Calculations on ordered Mg0.25Zn0.75F2 (Immm) with DFT (r2SCAN) yield a unit cell volume of 272.7 Å³, a number of atoms in the cell of 24 and a volume per atom of 11.36 Å³. Calculations on NiBe16Si16As32 (P1) with DFT (r2SCAN) yield a unit cell volume of 1219 Å³, a number of formula units Z of 1 and a volume per atom of 18.75 Å³. With r2SCAN+U, we obtain for CaAg2CrF8 (P2/m) a unit cell volume of 170.6 Å³, a number of atoms in the cell of 12 and a volume per atom of 14.22 Å³. With AM05, we obtain for Sc2CuGa3 (P3m1) a unit cell volume (6 atoms) of 100.8 Å³ and a volume per atom of 16.80 Å³. Calculations on Gd3RhAl3Ge2 (P-62m) with DFT (r2SCAN) yield a unit cell volume (Z = 1) of 180.9 Å³ and a volume per atom of 20.10 Å³. Calculations on Cu7Zn (P2/m) with DFT (PBE) yield a unit cell volume of 98.03 Å³ and a number of atoms in the cell of 8. Calculations on Nb2CuGa (P4/mmm) with DFT (r2SCAN) yield a unit cell volume (Z = 1) of 62.28 Å³. With OFR2, we obtain for MnFeCoSn (Pmmm) a unit cell volume (4 atoms) of 53.54 Å³. With DFT (PBEsol), we obtain for VIr8 (I4/mmm) a unit cell volume of 249.7 Å³ and a number of formula units Z of 2. Calculations on BePb4SSe4 (I4mm) with DFT (PBE) yield a unit cell volume of 558.3 Å³, a number of formula units Z of 2 and a volume per atom of 27.91 Å³. Calculations on BaCaAu2P2 (P-3m1) with DFT (r2SCAN) yield a unit cell volume of 138.8 Å³, a number of atoms in the cell of 6 and a volume per atom of 23.13 Å³. Calculations on A15 Zr3Au with DFT (PBEsol) yield a unit cell volume (Z = 2) of 161.7 Å³. With r2SCAN+rVV10, we obtain for Si3As2S3 (C2) a unit cell volume (Z = 2) of 346.9 Å³. Calculations on B2 ZrRu with DFT (r2SCAN) yield a unit cell volume of 34.64 Å³, a number of atoms in the cell of 2 and a volume per atom of 17.32 Å³. Calculations on In2AlAs3 (C2) with DFT (PBEsol) yield a unit cell volume of 629.2 Å³, a number of formula units Z of 4 and a volume per atom of 26.22 Å³. Calculations on SnSiO4 (P21) with SevenNet-0 (machine-learned potential) yield a unit cell volume of 199.2 Å³, a number of formula units Z of 2 and a volume per atom of 16.60 Å³.